Computed values

Q: What does r²SCAN give for LiBaCuAs2 (space group I-4m2)?
A: The partial DOS of Ba 5d states at EF per eV and Ba atom is 0.11, the partial DOS of Cu 3d states at EF per eV and Cu atom is 0.050, the partial DOS of As 4s states at EF per eV and As atom is 0.017 and the partial DOS of As 4p states at EF per eV and As atom is 0.15.